First-principles data

r²SCAN predicts that intermetallic Sr3YZn4 [P4/mmm] has a main component Vzz of the EFG tensor at Y of 6.76 ×10²¹ V/m² and an Y quadrupolar asymmetry parameter ηQ of 0.00.
PET-OMAD-S (machine-learned potential) predicts that intermetallic Zr2ZnIn [Cmmm] has an average volume per atom of 19.6 Å³/atom.
r²SCAN gives intermetallic CaRh2Ga2 [P4/mbm] a density of states at the Fermi level of 0.32 per eV per atom.
r²SCAN gives SrCuAlGe2 (strontium copper aluminum germanide) [I-4m2] a Ge 4p electron count per atom (filled states) of 3.4 and an occupied Ge 4p band centre relative to EF of -3.51 eV.
r²SCAN+rVV10 predicts that C7H9NO4S [P-1] has a calculated Eg (direct) of 3.89 eV.
r²SCAN gives Ag2CuAsS4 [C2] a lattice parameter along the a axis of 8.046 Å, a lattice constant b of 10.35 Å, a unit cell dimension c of 5.687 Å, a density of 4.784 g/cc and a mean nearest-neighbour (NN) spacing of 2.309 Å.
GGA-PBEsol predicts that TaRu3Si2 [P4/mmm] has a density of electronic states g(E) within roughly 0.2 eV on either side of the Fermi level of 0.547 states/eV per atom, an unscreened plasma energy averaged over polarisation directions of 5.651 eV, an unscreened plasma energy in the basal plane of 6.597 eV, an unscreened plasma frequency along c of 2.959 eV, a product of resistivity and electron mean free path, averaged over directions of 9.346 10⁻¹⁶ Ω m² and an in-plane ρ0 × λ (⊥ c) of 6.841 10⁻¹⁶ Ω m².
r²SCAN gives LaNi2SnAs [P4/nmm] an E_form of -0.72 eV/atom.
GGA-PBEsol gives Al2PAs [P-4m2] (-1.2% uniaxial strain along [001]) an E(ε) − E(0) of 0.738 meV/atom and an applied uniaxial stress (σ > 0 for tension) of -0.896 GPa.
EAM (force field) predicts that Pd7Au2 [P-31m] has an elastic stiffness constant C44 of 36.27 GPa, a Poisson's ratio (Voigt–Reuss–Hill average) of 0.395, a polycrystalline longitudinal sound velocity of 4.152 km s⁻¹, an aggregate shear-wave velocity VS of 1.730 km s⁻¹ and a ΘD (elastic) of 235.1 K.
r²SCAN gives BaP10 (barium phosphide) [Cmc21] a Raman shift of the strongest line of 382 cm⁻¹, a percent of the area under the Raman spectrum due to the strongest band of 19, a scattering efficiency of the strongest Raman line of 2700 ×10⁻⁹ per cm per sr, a total Raman scattering efficiency of 15000 ×10⁻⁹ per cm per sr and a directionally averaged high-frequency permittivity of 8.72.
r²SCAN predicts that Ca11Fe2N10 [Cm] has a density of 2.87 g/cc, a formation energy ΔEcp relative to the most competing phases of 39 meV/atom and a cohesive energy Ec of 4.38 eV/atom.
r²SCAN predicts that intermetallic Sc4NiRh [C2/c] has an unscreened plasma frequency of 2.19 eV, a √⟨v_F²⟩ of 2.02 ×10⁵ m/s, a ρλ of 22.8 ×10⁻¹⁶ Ω m², a minimum plasma energy ħω_p of 1.58 eV, a largest intraband plasma frequency of 2.75 eV and a product of resistivity and electron mean free path along the most favourable axis of 15.6 ×10⁻¹⁶ Ω m².
r²SCAN gives intermetallic Ti2NiGa3 [Pmm2] a Ti 3d projected DOS at the Fermi level (states/eV per Ti atom) of 0.73, a Ni 3d projected DOS at the Fermi level (states/eV per Ni atom) of 0.57, a Ga 4s projected DOS at the Fermi level (states/eV per Ga atom) of 0.012 and a Ga 4p projected DOS at the Fermi level (states/eV per Ga atom) of 0.10.
RPA@r²SCAN gives KO4Cl [I-42m] an E_form of -0.62 eV/atom. In the lab, KO4Cl (orthorhombic, Pnma) shows a formation enthalpy of -433 kJ/mol.
r²SCAN gives La2SnSi2 (lanthanum tin silicide) [P4/mbm] a density of states at the Fermi level of 0.48 per eV per atom.